[r2SCAN+rVV10] La3SbAs (Pnma): electrons per atom (filled shells, La 5d) = 2.2, band centre from the Fermi level (filled shells, La 5d) = -2.00 eV, electrons per atom (filled shells, La 4f) = 0.1, band centre from the Fermi level (filled shells, La 4f) = -1.87 eV, electrons per atom (filled shells, Sb 5s) = 1.5, band centre from the Fermi level (filled shells, Sb 5s) = -9.34 eV
[r2SCAN] TiRuRh6 (P4/mmm): electrons per atom (filled shells, Ti 3d) = 2.7, band centre from the Fermi level (filled shells, Ti 3d) = -2.56 eV, electrons per atom (filled shells, Ru 4d) = 7.1, band centre from the Fermi level (filled shells, Ru 4d) = -3.25 eV, electrons per atom (filled shells, Rh 4d) = 8.2, band centre from the Fermi level (filled shells, Rh 4d) = -3.11 eV